Simulation summary

[r2SCAN] Pt2Pd4La2P (space group I4/mmm): 5d-projected local density of states at the Fermi level per eV per lanthanum atom = 0.31, 4f-projected local density of states at the Fermi level per eV per lanthanum atom = 0.039, 4d-projected local density of states at the Fermi level per eV per palladium atom = 0.12, 5d-projected local density of states at the Fermi level per eV per platinum atom = 0.14, 3p-projected local density of states at the Fermi level per eV per phosphorus atom = 0.16
[r2SCAN] PdIr8 (space group I4/mmm): 4d-projected local density of states at the Fermi level per eV per palladium atom = 0.51, 5d-projected local density of states at the Fermi level per eV per iridium atom = 1.03
[r2SCAN] PbCuGd (space group P6_3/mmc): 5d-projected local density of states at the Fermi level per eV per gadolinium atom = 0.37, 4f-projected local density of states at the Fermi level per eV per gadolinium atom = 0.019, 3d-projected local density of states at the Fermi level per eV per copper atom = 0.053, 6s-projected local density of states at the Fermi level per eV per lead atom = 0.006, 6p-projected local density of states at the Fermi level per eV per lead atom = 0.12
[r2SCAN] ZnMgSr2 (space group P4/mmm): 4d-projected local density of states at the Fermi level per eV per strontium atom = 0.91, 3d-projected local density of states at the Fermi level per eV per zinc atom = 0.006
[r2SCAN] Sn4AuRh (space group P4/mmm): 4d-projected local density of states at the Fermi level per eV per rhodium atom = 0.39, 5d-projected local density of states at the Fermi level per eV per gold atom = 0.10, 5s-projected local density of states at the Fermi level per eV per tin atom = 0.098, 5p-projected local density of states at the Fermi level per eV per tin atom = 0.25
[r2SCAN] SrMg2PtIn (space group I4mm): 4d-projected local density of states at the Fermi level per eV per strontium atom = 0.66, 5d-projected local density of states at the Fermi level per eV per platinum atom = 0.19, 5s-projected local density of states at the Fermi level per eV per indium atom = 0.053, 5p-projected local density of states at the Fermi level per eV per indium atom = 0.92
[r2SCAN] Ni4Pr3Ge4 (space group Immm): 5d-projected local density of states at the Fermi level per eV per praseodymium atom = 0.75, 3d-projected local density of states at the Fermi level per eV per nickel atom = 0.69, 4s-projected local density of states at the Fermi level per eV per germanium atom = 0.040, 4p-projected local density of states at the Fermi level per eV per germanium atom = 0.53
[r2SCAN] Rh2IrTe6 (space group C2/m): 4d-projected local density of states at the Fermi level per eV per rhodium atom = 0.19, 5d-projected local density of states at the Fermi level per eV per iridium atom = 0.20, 5s-projected local density of states at the Fermi level per eV per tellurium atom = 0.021, 5p-projected local density of states at the Fermi level per eV per tellurium atom = 0.12
[r²SCAN+rVV10] Sn6AsSe3S2 (space group C2/m): 5s-projected local density of states at the Fermi level per eV per tin atom = 0.14, 5p-projected local density of states at the Fermi level per eV per tin atom = 0.14, 4s-projected local density of states at the Fermi level per eV per arsenic atom = 0.022, 4p-projected local density of states at the Fermi level per eV per arsenic atom = 0.44, 4p-projected local density of states at the Fermi level per eV per selenium atom = 0.24, 3p-projected local density of states at the Fermi level per eV per sulfur atom = 0.17
[r2SCAN] PtPdSe2 (space group P-4m2): 4d-projected local density of states at the Fermi level per eV per palladium atom = 0.12, 5d-projected local density of states at the Fermi level per eV per platinum atom = 0.13, 4p-projected local density of states at the Fermi level per eV per selenium atom = 0.10
[r2SCAN] Pd2Ni2TiZrHfAs4 (space group Pm): 5d-projected local density of states at the Fermi level per eV per hafnium atom = 0.14, 4d-projected local density of states at the Fermi level per eV per zirconium atom = 0.16, 3d-projected local density of states at the Fermi level per eV per titanium atom = 0.35, 3d-projected local density of states at the Fermi level per eV per nickel atom = 0.15, 4d-projected local density of states at the Fermi level per eV per palladium atom = 0.054, 4s-projected local density of states at the Fermi level per eV per arsenic atom = 0.004
[r2SCAN] TiNi9Sn2 (space group P4/mmm): 3d-projected local density of states at the Fermi level per eV per titanium atom = 0.10, 3d-projected local density of states at the Fermi level per eV per nickel atom = 0.45, 5s-projected local density of states at the Fermi level per eV per tin atom = 0.022, 5p-projected local density of states at the Fermi level per eV per tin atom = 0.14
[r2SCAN] CaPd3P2 (space group C2/m): 3d-projected local density of states at the Fermi level per eV per calcium atom = 0.27, 4d-projected local density of states at the Fermi level per eV per palladium atom = 0.37, 3p-projected local density of states at the Fermi level per eV per phosphorus atom = 0.50
[r2SCAN] Ag2MgBa2 (space group P4/mbm): 5d-projected local density of states at the Fermi level per eV per barium atom = 1.12, 4d-projected local density of states at the Fermi level per eV per silver atom = 0.026
[r2SCAN] Ti4ZnBi2 (space group I4/mcm): 3d-projected local density of states at the Fermi level per eV per titanium atom = 0.93, 3d-projected local density of states at the Fermi level per eV per zinc atom = 0.034, 6s-projected local density of states at the Fermi level per eV per bismuth atom = 0.013, 6p-projected local density of states at the Fermi level per eV per bismuth atom = 0.13
[r2SCAN] Ru6Th2C5 (space group P4/mbm): 6d-projected local density of states at the Fermi level per eV per thorium atom = 0.24, 5f-projected local density of states at the Fermi level per eV per thorium atom = 0.15, 4d-projected local density of states at the Fermi level per eV per ruthenium atom = 0.71, 2p-projected local density of states at the Fermi level per eV per carbon atom = 0.19
[r2SCAN] Ca2Ag3Zn4 (space group Fmmm): 3d-projected local density of states at the Fermi level per eV per calcium atom = 0.51, 4d-projected local density of states at the Fermi level per eV per silver atom = 0.043, 3d-projected local density of states at the Fermi level per eV per zinc atom = 0.006
[r²SCAN+rVV10] Bi4Y3Ca (space group P2/c): 3d-projected local density of states at the Fermi level per eV per calcium atom = 0.20, 4d-projected local density of states at the Fermi level per eV per yttrium atom = 0.18, 6s-projected local density of states at the Fermi level per eV per bismuth atom = 0.003, 6p-projected local density of states at the Fermi level per eV per bismuth atom = 0.42
[r²SCAN+rVV10] GeNb2Se6 (space group C2/m): 4s-projected local density of states at the Fermi level per eV per germanium atom = 0.28, 4p-projected local density of states at the Fermi level per eV per germanium atom = 0.31, 4d-projected local density of states at the Fermi level per eV per niobium atom = 0.41, 4p-projected local density of states at the Fermi level per eV per selenium atom = 0.30
[r²SCAN+rVV10] Sb11S18 (space group P1): 5s-projected local density of states at the Fermi level per eV per antimony atom = 0.10, 5p-projected local density of states at the Fermi level per eV per antimony atom = 0.049, 3p-projected local density of states at the Fermi level per eV per sulfur atom = 0.21
[r2SCAN] Ir2RhCo2Ca2B4 (space group Fmmm): 3d-projected local density of states at the Fermi level per eV per calcium atom = 0.19, 3d-projected local density of states at the Fermi level per eV per cobalt atom = 0.58, 4d-projected local density of states at the Fermi level per eV per rhodium atom = 0.32, 5d-projected local density of states at the Fermi level per eV per iridium atom = 0.47, 2p-projected local density of states at the Fermi level per eV per boron atom = 0.33
[r2SCAN] Zn3Ti7 (space group C2/m): 3d-projected local density of states at the Fermi level per eV per titanium atom = 0.86, 3d-projected local density of states at the Fermi level per eV per zinc atom = 0.015
[r2SCAN] VTiGeC (space group P6_3mc): 3d-projected local density of states at the Fermi level per eV per titanium atom = 0.52, 3d-projected local density of states at the Fermi level per eV per vanadium atom = 0.88, 4s-projected local density of states at the Fermi level per eV per germanium atom = 0.019, 4p-projected local density of states at the Fermi level per eV per germanium atom = 0.19, 2p-projected local density of states at the Fermi level per eV per carbon atom = 0.055
[r2SCAN] Al2AuAgCa (space group Imm2): 3d-projected local density of states at the Fermi level per eV per calcium atom = 0.46, 4d-projected local density of states at the Fermi level per eV per silver atom = 0.070, 5d-projected local density of states at the Fermi level per eV per gold atom = 0.084, 3p-projected local density of states at the Fermi level per eV per aluminum atom = 0.53
[r2SCAN] Y2Ru5ZnB2 (space group P4/mbm): 4d-projected local density of states at the Fermi level per eV per yttrium atom = 0.28, 4d-projected local density of states at the Fermi level per eV per ruthenium atom = 1.34, 3d-projected local density of states at the Fermi level per eV per zinc atom = 0.053, 2p-projected local density of states at the Fermi level per eV per boron atom = 0.26
[r2SCAN] RhTi6As2 (space group P-62m): 3d-projected local density of states at the Fermi level per eV per titanium atom = 1.01, 4d-projected local density of states at the Fermi level per eV per rhodium atom = 0.25, 4s-projected local density of states at the Fermi level per eV per arsenic atom = 0.006, 4p-projected local density of states at the Fermi level per eV per arsenic atom = 0.052
[r2SCAN] PdY6S4 (space group Cmcm): 4d-projected local density of states at the Fermi level per eV per yttrium atom = 0.67, 4d-projected local density of states at the Fermi level per eV per palladium atom = 0.14, 3p-projected local density of states at the Fermi level per eV per sulfur atom = 0.075
[r2SCAN] SnIn2Pd2RhY3 (space group Amm2): 5p-projected local density of states at the Fermi level per eV per tin atom = 0.48
[r2SCAN] Zn4Ni2La3 (space group C2/m): 5d-projected local density of states at the Fermi level per eV per lanthanum atom = 1.03, 4f-projected local density of states at the Fermi level per eV per lanthanum atom = 0.13, 3d-projected local density of states at the Fermi level per eV per nickel atom = 0.38, 3d-projected local density of states at the Fermi level per eV per zinc atom = 0.008
[r2SCAN] Pd4TaZr (space group Cmmm): 4d-projected local density of states at the Fermi level per eV per zirconium atom = 0.31, 5d-projected local density of states at the Fermi level per eV per tantalum atom = 0.67, 4d-projected local density of states at the Fermi level per eV per palladium atom = 0.091
[r2SCAN] Zr5Hf4 (space group I4/mmm): 5d-projected local density of states at the Fermi level per eV per hafnium atom = 1.08, 4d-projected local density of states at the Fermi level per eV per zirconium atom = 1.21
[r2SCAN] PtNiSr6 (space group P-31c): 4d-projected local density of states at the Fermi level per eV per strontium atom = 0.57, 3d-projected local density of states at the Fermi level per eV per nickel atom = 0.16, 5d-projected local density of states at the Fermi level per eV per platinum atom = 0.061